DFT results

Calculations on Hf3S3SeTe2 in P31m with rVV10 yield a unit cell volume of 236.7 Å³ and a number of formula units Z of 1.

With r2SCAN+rVV10, we obtain for CuAgBi in P1 a unit cell volume of 1659 Å³ and a number of formula units Z of 26.

Calculations on CeCoIn₅ in #123 with r2SCAN yield a volume of the unit cell of 160.9 Å³ and a number of formula units Z of 1.

With WC, we obtain for ZrTi3C4 in Pm-3m a volume of the unit cell (8 atoms) of 85.69 Å³.